Computed values

Compound, Symmetry, Case, Theory, Remark, Result
orthorhombic BaMgPtGa2, "Imm2, No. 44", -, r2SCAN meta-GGA, -, field gradient Vzz (Ba) 7.82 ×10²¹ V/m²; field gradient's asymmetry (Ba) 0.84; quadrupole coupling size (Ba) 44.6 MHz; highest NQR line (Ba) 24.8 MHz; field gradient Vzz (Mg) -1.28 ×10²¹ V/m²; field gradient's asymmetry (Mg) 0.61
tetragonal Pd6PtAu, "P4/mmm, No. 123", -, r2SCAN meta-GGA, -, formation energy 0.0 eV per atom
hexagonal AgCuGa2O4, "P-6m2, No. 187", "Ga vacancy (V_Ga), at the defect's most favorable μ limit", r2SCAN with HSE06 band edges, further charges may be stable, formation energy with Fermi level at valence band top (charge -2) 5.55 eV; formation energy with Fermi level at valence band top (charge -3) 6.21 eV
MgF2(100) (P4_2/mnm)/SrO2(001) (I4/mmm) interface, -, -, r2SCAN+rVV10, -, work of separation 0.247 J/m²; shortest distance across 2.48 Å; interface dipole 0.0717 eV
orthorhombic CBrN, "Imm2, No. 44", -, DFT-LDA, -, lowest optical phonon at the zone centre (negative if imaginary) 123.4 cm⁻¹
chalcopyrite AgInSe2, I-42d, "Mg on In's site, in the growth that favours it most", r2SCAN+rVV10 with HSE06 band edges, -, formation energy with Fermi level in mid gap 0.50 eV
hexagonal V3ZnC2, "P6_3/mmc, No. 194", -, r2SCAN meta-GGA, -, bulk modulus 195 GPa
cubic IrPtGe, "F-43m, No. 216", -, r2SCAN meta-GGA, -, nearest neighbours (Ir–Ge) 2.50 Å; nearest neighbours (Pt–Ge) 2.50 Å
SrMgPdZn2, Imm2, -, r2SCAN meta-GGA, -, formation energy -0.4 eV per atom
orthorhombic SrSn4Te5, "Immm, No. 71", -, HSE06 with spin–orbit coupling, -, undoped Seebeck coefficient with scattering by density of states (300 K) 406 μV/K; undoped Seebeck coefficient with scattering by density of states (600 K) 243 μV/K; undoped Seebeck coefficient with scattering by density of states (900 K) 146 μV/K
rhombohedral YGaF6, "R-3, No. 148", -, r2SCAN+rVV10, -, bulk modulus 24 GPa
tetragonal KNaOsO4, "I-4, No. 82", -, r2SCAN meta-GGA, -, energy above hull 98 meV/atom; cohesive energy 4.51 eV/atom; density 3.90 g/cm³; formation energy with spin-orbit coupling -1.457 eV/atom
orthorhombic ScSbTe, "Pnma, No. 62", -, r2SCAN+rVV10 shifted to the HSE06 gap, -, refractive index at 589 nm (along a) 5.00; refractive index at 589 nm (along b) 5.05; refractive index at 589 nm (along c) 4.99
TaC(100) (Fm-3m)/BaMg2As2(10-11) (P-3m1) interface, -, -, r2SCAN+rVV10 with HSE06 band edges, this method failed a lab check: a barrier's change between two metals on one substrate, electron barrier 0.684 eV; hole barrier 0.889 eV
Mg4Ga2N, I41/amd, "(110) surface, 7.5 Å film", r2SCAN+D4, -, work function 3.7 eV
cubic ordered RbCl0.25Br0.75, "Pm-3m, No. 221", +1.2% strain applied along the [110] axis, GGA-PBEsol, -, "energy relative to the unstrained cell 0.241 meV/atom; uniaxial stress, positive in tension 0.166 GPa"
monoclinic Al(SH)S, "Pm, No. 6", -, r2SCAN+rVV10, -, electron mass (at 3° from the normal to the ab plane) 0.71 m_e; electron mass (along b) 0.98 m_e; electron mass (at 3° from a) 1.9 m_e
tetragonal La2FeN2, "I4/mmm, No. 139", -, r2SCAN meta-GGA, -, largest spin moment within a sphere 2.38 μB
monoclinic LiCoVO4 (lithium cobalt vanadium oxide), "C2/c, No. 15", -, r2SCAN+U, -, volume 10 Å³ per atom
triclinic C28H28Cl2Sn2, "P-1, No. 2", -, r2SCAN+rVV10, -, theoretical least direct gap with spin-orbit coupling 4.12 eV
orthorhombic La5AuSn2, "Pbam, No. 55", "As replacing Sn (As_Sn), 1 of 8 replaced", BEEF-vdW, doubtful: it includes the strain energy of another functional's geometry, substitution energy -0.9 eV
trigonal Na14Cd2O9, "P-3, No. 147", -, r2SCAN meta-GGA, -, mean electron effective mass 0.36 electron masses
LaMgCu4Al2, R-3m, -, r2SCAN meta-GGA, -, field gradient Vzz (La) -9.50 ×10²¹ V/m²; field gradient's asymmetry (La) 0.00; quadrupole coupling size (La) 47.3 MHz; highest NQR line (La) 10.1 MHz; field gradient Vzz (Mg) -0.97 ×10²¹ V/m²; field gradient's asymmetry (Mg) 0.00
tetragonal Rb2MgMnF6, "P4/mmm, No. 123", "Ca replacing Mg (Ca_Mg), 1 of 4 replaced", HSE06 hybrid DFT, not the ground state, theoretical widest gap near the Fermi level 5.036 eV; theoretical gap between filled and empty levels 5.036 eV; net spin moment of the cell 20 μB; largest spin moment on one atom 4.425 μB
monoclinic InSbI4, "C2/m, No. 12", -, r2SCAN+rVV10, -, theoretical least direct gap with spin-orbit coupling 0.98 eV
trigonal Ir2CoPdSi2, "P3m1, No. 156", -3% (0001) biaxial strain, GGA-PBEsol, -, net magnetic moment 0.1 μB per atom
Cu3MnSe2S2, Cmm2, -, r2SCAN meta-GGA, -, shear modulus 21.6 GPa; Young's modulus 54.9 GPa; Poisson ratio 0.27; density 4.66 g/cm³; hydrostatic bulk modulus 40.3 GPa; universal anisotropy index 0.20
monoclinic La6Bi3SbTe2, "C2/m, No. 12", -, r2SCAN+rVV10, -, states at Fermi level with spin-orbit coupling 0.39 per eV per atom
hexagonal RuOs3, "P6_3/mmc, No. 194", -, r2SCAN meta-GGA, -, net magnetic moment 0.0 μB per atom
a-Si34.6B4.7O29.8N31, -, -, r2SCAN meta-GGA, a learned potential made the glass, static dielectric constant 5.923
cubic rubidium nickel trifluoride, "Pm-3m, No. 221", -, r2SCAN+U, -, "electrons per atom (filled shells, Rb 4p) 6.0; band centre from the valence band top (filled shells, Rb 4p) -7.17 eV; electrons per atom (filled shells, Ni 3d) 8.1; band centre from the valence band top (filled shells, Ni 3d) -1.50 eV; electrons per atom (filled shells, F 2p) 5.8; band centre from the valence band top (filled shells, F 2p) -2.15 eV"
monoclinic Li2CeThTe4, "P2/m, No. 10", -, r2SCAN+rVV10, -, "sizes of spin moments (with spin-orbit coupling, Ce) 1.11 μB"